DFT results

With DFT (PBEsol), we obtain for Mg2ZnSn2 (P2/c) a unit cell volume of 233.4 Å³ and a number of formula units Z of 2.

With SOGGA, we obtain for In5P2As2Sb (I-4m2) a unit cell volume of 558.8 Å³, a number of formula units Z of 2 and a volume per atom of 27.94 Å³.

Calculations on Sn9Si3O16 (C222) with r2SCAN meta-GGA yield a unit cell volume (56 atoms) of 805.2 Å³.

Calculations on SrMgH4 (P4/mmm) with DFT (PBE) yield a unit cell volume of 75.32 Å³ and a number of formula units Z of 1.

With PBE+D3(BJ), we obtain for MoWS2Te2 (P-6m2) a unit cell volume of 122.3 Å³, a number of formula units Z of 1 and a volume per atom of 20.39 Å³.

Calculations on GaAuSe2 (P3m1) with PET-MAD-S 1.6 (machine-learned potential) yield a unit cell volume (4 atoms) of 101.7 Å³.

Calculations on ZnHgBa2O2Se2 (P3m1) with r2SCAN meta-GGA yield a unit cell volume of 195.4 Å³ and a number of atoms in the cell of 8.

With DFT-LDA, we obtain for Sn2Zn2AsSb3 (C2) a unit cell volume of 460.1 Å³, a number of formula units Z of 2 and a volume per atom of 28.75 Å³.

With PET-OMat-S (machine-learned potential), we obtain for Al4CuNi (Cmmm) a unit cell volume of 187.4 Å³ and a number of formula units Z of 2.

Calculations on SnPtCuSc (F-43m) with rev-vdW-DF2 yield a unit cell volume of 279.8 Å³ and a number of formula units Z of 4.

With r2SCAN+D3(BJ), we obtain for ZnLiCl3 (Cmc21) a unit cell volume (Z = 4) of 426.9 Å³.

Calculations on AgRhRu2 (P3m1) with r2SCAN meta-GGA yield a unit cell volume of 57.89 Å³, a number of formula units Z of 1 and a volume per atom of 14.47 Å³.

Calculations on Fe3CoNi12 (P4/mmm) with MEAM (force field) yield a unit cell volume of 178.7 Å³ and a number of formula units Z of 1.

With r2SCAN meta-GGA, we obtain for MoGa7In8F32 (Pm) a unit cell volume (48 atoms) of 769.0 Å³.

Calculations on pyrite-type GeN2 (Pa-3) with MACE-MPA-0+D3(BJ) (machine-learned potential) yield a unit cell volume (Z = 4) of 105.2 Å³ and a volume per atom of 8.766 Å³.

With HSE06 hybrid DFT, we obtain for Ag2NaK3Te3 (Amm2) a unit cell volume (18 atoms) of 547.8 Å³.